cotunnite hafnium oxide (#62), Ta_Hf
functional: hybrid DFT (HSE06)
transition level above valence band (+1/0): 4.36 eV
transition level below conduction band (+1/0): 0.62 eV
transition level above valence band (0/-1): 4.81 eV
transition level below conduction band (0/-1): 0.17 eV

BaLu2O4 (Pnma), F on O's site, site 4c at 0.39 0.25 0.52
functional: hybrid DFT (HSE06)
transition level above valence band (+1/0): 4.69 eV
transition level below conduction band (+1/0): 0.03 eV